r2SCAN gives PdAu3Al (C2/m) an unscreened Drude plasma energy of 5.72 eV, a minimum unscreened plasma energy over polarizations of 5.34 eV, a −Re(ε)/Im(ε) at a wavelength of 633 nm of 0.99, an opaque-surface solar absorptance α_sol of 27 %, a luminous transmittance of a 10 nm thick film of 33 % and a hyperbolic bandwidth of 0.00 eV. r2SCAN gives Y4ZnGa3 (P4/mmm) an unscreened Drude plasma energy of 3.48 eV, a minimum unscreened plasma energy over polarizations of 3.42 eV, an energy of the lowest-lying plasmon of 13.53 eV, a −Re(ε)/Im(ε) at a wavelength of 633 nm of 0.03, an opaque-surface solar absorptance α_sol of 42 % and a luminous transmittance of a 10 nm thick film of 17 %. r2SCAN gives LaAu2Al4Si (P4/nmm) an unscreened Drude plasma energy of 4.08 eV, a minimum unscreened plasma energy over polarizations of 3.11 eV, an energy of the lowest-lying plasmon of 14.68 eV, an opaque-surface solar absorptance α_sol of 45 %, a luminous transmittance of a 10 nm thick film of 24 % and a hyperbolic bandwidth of 0.00 eV. r2SCAN predicts that Y2CoCuGe4 (Amm2) has an unscreened Drude plasma energy of 3.72 eV, a minimum unscreened plasma energy over polarizations of 2.71 eV, an energy of the lowest-lying plasmon of 15.98 eV, an opaque-surface solar absorptance α_sol of 45 %, a luminous transmittance of a 10 nm thick film of 25 % and a hyperbolic bandwidth of 0.00 eV. r2SCAN+rVV10 gives Ba2PdCuSb2 (P-6m2) an unscreened Drude plasma energy of 3.14 eV, a minimum unscreened plasma energy over polarizations of 0.20 eV, an energy of the lowest-lying plasmon of 11.26 eV, an opaque-surface solar absorptance α_sol of 59 %, a luminous transmittance of a 10 nm thick film of 43 % and a hyperbolic bandwidth of 0.34 eV. r2SCAN predicts that SrIrCu2 (R-3m) has an unscreened Drude plasma energy of 4.00 eV, a minimum unscreened plasma energy over polarizations of 2.66 eV, an energy of the lowest-lying plasmon of 6.95 eV, an opaque-surface solar absorptance α_sol of 48 %, a luminous transmittance of a 10 nm thick film of 27 % and a hyperbolic bandwidth of 0.00 eV. r2SCAN predicts that MgRhCuIn (Pmmm) has an unscreened Drude plasma energy of 6.12 eV, a minimum unscreened plasma energy over polarizations of 5.23 eV, an energy of the lowest-lying plasmon of 12.87 eV, a −Re(ε)/Im(ε) at a wavelength of 633 nm of 0.11, an opaque-surface solar absorptance α_sol of 37 % and a luminous transmittance of a 10 nm thick film of 38 %. r2SCAN predicts that MgPdSn3 (C2/m) has an unscreened Drude plasma energy of 4.27 eV, a minimum unscreened plasma energy over polarizations of 3.39 eV, an energy of the lowest-lying plasmon of 13.14 eV, a −Re(ε)/Im(ε) at a wavelength of 633 nm of 0.34, an opaque-surface solar absorptance α_sol of 30 % and a luminous transmittance of a 10 nm thick film of 15 %. r2SCAN predicts that Pd3Pt2Cu6 (R-3m) has an unscreened Drude plasma energy of 6.35 eV, a minimum unscreened plasma energy over polarizations of 4.59 eV, a −Re(ε)/Im(ε) at a wavelength of 633 nm of 0.75, an opaque-surface solar absorptance α_sol of 28 %, a luminous transmittance of a 10 nm thick film of 27 % and a hyperbolic bandwidth of 0.00 eV. r2SCAN gives Nb4Sn2C (Pbam) an unscreened Drude plasma energy of 2.75 eV, a minimum unscreened plasma energy over polarizations of 2.27 eV, an energy of the lowest-lying plasmon of 18.66 eV, an opaque-surface solar absorptance α_sol of 46 %, a luminous transmittance of a 10 nm thick film of 21 % and a hyperbolic bandwidth of 0.00 eV. r2SCAN gives CaTa4Se8 (R-3m) an unscreened Drude plasma energy of 3.34 eV, a minimum unscreened plasma energy over polarizations of 1.02 eV, an energy of the lowest-lying plasmon of 19.28 eV, a −Re(ε)/Im(ε) at a wavelength of 633 nm of 0.07 and an opaque-surface solar absorptance α_sol of 55 %. r2SCAN predicts that Ca7Al3N2 (Cmmm) has an unscreened Drude plasma energy of 3.12 eV, a minimum unscreened plasma energy over polarizations of 2.47 eV, an energy of the lowest-lying plasmon of 10.77 eV, an opaque-surface solar absorptance α_sol of 60 %, a luminous transmittance of a 10 nm thick film of 39 % and a hyperbolic bandwidth of 0.00 eV.